First-principles data

P4/mmm FePt(100) on P4/nmm ZrSiSe(001) by r²SCAN+rVV10 => W_sep 1.76 J m-2, shortest interfacial contact distance 2.67 Å, contact potential difference Φ(FePt) − Φ(ZrSiSe) 0.0308 eV
NaBr(100) (Fm-3m)/Sm2O2Te(103) (I4/mmm) by r²SCAN+rVV10 => W_sep 0.711 J m-2, shortest interfacial contact distance 2.32 Å, interfacial dipole -0.711 eV
Si3N4(10-10) (P31c)/SrNb2O6(010) (P2_1/c) by r²SCAN+rVV10 => W_sep 1.75 J m-2, shortest interfacial contact distance 1.63 Å, interfacial dipole 1.40 eV
PrHg(110) (Pm-3m)/BaF2(111) (Fm-3m) by r²SCAN+rVV10 (remark: this method failed a lab check: work of separation) => W_sep 0.769 J m-2